DFT results

Compound	Space group	Method	Result
MgGaAlGe	No. 6	DFT-r2SCAN	resistivity–mean free path product along the worst axis 22.6 ×10⁻¹⁶ Ω m²
ZrNb2AlB8	No. 191	DFT-r2SCAN	resistivity–mean free path product along the worst axis 17.5 ×10⁻¹⁶ Ω m²
Ta3MnB7	No. 63	DFT-r2SCAN	resistivity–mean free path product along the worst axis 16.8 ×10⁻¹⁶ Ω m²
EuAu2Ge2	No. 139	DFT-r2SCAN	resistivity–mean free path product along the worst axis 17.5 ×10⁻¹⁶ Ω m²
Rh2B	No. 62	DFT-r2SCAN	resistivity–mean free path product along the worst axis 16.2 ×10⁻¹⁶ Ω m²
Y4SnTe2Se	No. 10	r²SCAN+rVV10	resistivity–mean free path product along the worst axis 32.2 ×10⁻¹⁶ Ω m²
Tl2AgMnBr6	No. 12	r²SCAN+U+rVV10	resistivity–mean free path product along the worst axis 126 ×10⁻¹⁶ Ω m²; current spin polarisation P 100 %
Sc2Pd2In	No. 127	DFT-r2SCAN	resistivity–mean free path product along the worst axis 28.1 ×10⁻¹⁶ Ω m²
FeRh4ZnGa2	No. 123	DFT-r2SCAN	resistivity–mean free path product along the worst axis 26.6 ×10⁻¹⁶ Ω m²; current spin polarisation P 46 %
Fe6AlSi	No. 123	DFT-r2SCAN	resistivity–mean free path product along the worst axis 9.50 ×10⁻¹⁶ Ω m²; current spin polarisation P 70 %
Ti5Al2Sn	No. 140	DFT-r2SCAN	resistivity–mean free path product along the worst axis 28.9 ×10⁻¹⁶ Ω m²; current spin polarisation P 23 %
Ti3AuGa2	No. 123	DFT-r2SCAN	resistivity–mean free path product along the worst axis 21.2 ×10⁻¹⁶ Ω m²